Simulation summary

PBE0 run on wurtzite aluminium nitride [P63mc, No. 186], Mg-S pair (Mg_Al–S_N) finished: transition level above valence band (+1/0) = 0.65 eV
HSE06 run on a-Hf33.33O66.67, C substitutional on O (C_O), mean across sites (remark: this method failed its lab check; a learned potential made the glass) finished: transition level above valence band (-1/-2) = 3.21 eV, transition level below conduction band (-1/-2) = 2.41 eV, transition level above valence band (+2/0) = 3.01 eV, transition level below conduction band (+2/0) = 2.61 eV, transition level above valence band (0/-2) = 3.33 eV, transition level below conduction band (0/-2) = 2.29 eV
HSE06 run on BaGeTeO6 [P-6c2, No. 188], Al substitutional on Ge (Al_Ge) (remark: further charges may be stable) finished: transition level above valence band (+1/0) = 0.47 eV, transition level below conduction band (+1/0) = 4.48 eV, transition level above valence band (0/-1) = 1.17 eV, transition level below conduction band (0/-1) = 3.77 eV
HSE06 run on CsErZnSe3 [Cmcm], interstitial H (remark: 4f levels left out) finished: transition level above valence band (+1/-1) = 1.79 eV, transition level below conduction band (+1/-1) = 1.26 eV